Calculated properties

With GFN1-xTB (tight binding), we obtain for trigonal gallium aluminum arsenide Ga$_2$AlAs$_3$ in No. 156 a conventional cell volume (Z = 1) of 139.3 Å³ and a volume per atom of 23.21 Å³.